Compound, Symmetry, System, Functional, Remark, Result
orthorhombic La2TiO5, -, "Ti_La defect, site 4c at 0.1 0.25 0.22, in the growth that favours it most", r2SCAN with HSE06 band edges, -, formation energy with Fermi level at valence band top (charge 0) 2.14 eV; formation energy with Fermi level at valence band top (charge -1) 6.66 eV
monoclinic IrV3O9, C2/c, "F_O defect, site 8f at 0.1 0.39 0.91, in the growth that favours it most", r2SCAN with HSE06 band edges, further charges may be stable, formation energy with Fermi level at valence band top (charge +1) 0.26 eV; formation energy with Fermi level at valence band top (charge 0) 1.00 eV